## Y₂PdPt₃Ga₄ (P-4m2)
r2SCAN meta-GGA results
unit cell volume: 183.0 Å³
number of formula units Z: 1

## LiSrAlF₆ (P-31c)
optB88-vdW results
cell volume: 231.3 Å³
number of formula units Z: 2

## LaRhSiN (P4/nmm)
r²SCAN+SOC results
volume of the unit cell (8 atoms): 131.5 Å³
volume per atom: 16.43 Å³

## Pb₂ZrNbO₆ (R3m)
SevenNet-l3i5 (machine-learned potential) results
cell volume V (hexagonal axes): 438.0 Å³
number of atoms in the cell: 30

## GdPd (Cmcm)
vdW-DF3-opt2 results
cell volume: 180.5 Å³
number of formula units Z: 4
volume per atom: 22.56 Å³

## Ti2SiGe3 (Pm)
SG4 results
volume of the unit cell: 91.11 Å³
number of atoms in the cell: 6

## Cu₂WO₄ (P-1)
HSE06 hybrid DFT results
unit cell volume: 382.2 Å³
number of atoms in the cell: 28
volume per atom: 13.65 Å³

## Ge8Si7C (Cm)
MACE-MPA-0 (machine-learned potential) results
cell volume V (32 atoms): 650.1 Å³

## Sc₂InAlN₄ (P2/m)
DFT-LDA results
cell volume: 85.31 Å³
number of formula units Z: 1

## Mo₂RuP (C2/m)
r2SCAN meta-GGA results
volume of the conventional unit cell (32 atoms): 449.3 Å³

## TaNO (C2/m)
PET-MAD-S 1.6 (machine-learned potential) results
unit-cell volume (24 atoms): 322.0 Å³

## Cu₂MgSnS₄ (P-3m1)
CHGNet 0.3.0 (machine-learned potential) results
unit cell volume: 184.1 Å³
number of formula units Z: 1

## Ti₃Fe₂Ru₄Si₃ (Imm2)
r²SCAN+rVV10 results
conventional cell volume: 301.6 Å³
number of formula units Z: 2

## CSiO₄ (C222₁)
DFT (PBE) results
cell volume V (Z = 4): 253.4 Å³

## In₃Al₂P₄Bi (R3m)
r2SCAN meta-GGA results
unit cell volume (hexagonal axes): 773.7 Å³
number of atoms in the cell: 30

## In₅GaN₆ (R3)
GFN1-xTB (tight binding) results
cell volume (hexagonal axes): 595.0 Å³
number of atoms in the cell: 36

## Li₅PTe (P4/mmm)
MACE-MPA-0 (machine-learned potential) results
unit cell volume (Z = 1): 121.3 Å³
volume per atom: 17.33 Å³

## Y₃BiO₆ (Ibca)
r²SCAN+rVV10 results
conventional cell volume: 1229 Å³
number of formula units Z: 8
volume per atom: 15.36 Å³

## Rb₂AgCoCl₆ (P-3m1)
DFT (PBEsol) results
unit-cell volume (10 atoms): 264.4 Å³

## ZnC₂Se₂ (Pc)
DFT (PBEsol) results
volume of the conventional unit cell: 151.1 Å³
number of formula units Z: 2

## Ga₅Al₂N₅As₂ (Cm)
PET-MAD-S 1.6 (machine-learned potential) results
unit cell volume (Z = 2): 383.2 Å³

## Sc₃Sb₂ (R-3m)
MACE-MPA-0 (machine-learned potential) results
unit cell volume (hexagonal axes, 30 atoms): 783.3 Å³

## L12 Mn3Ge (Pm-3m)
r2SCAN meta-GGA results
volume of the conventional unit cell (Z = 1): 54.15 Å³

## AgAlSnS₄ (P4₁22)
r2SCAN meta-GGA results
unit-cell volume: 578.5 Å³
number of atoms in the cell: 28
volume per atom: 20.66 Å³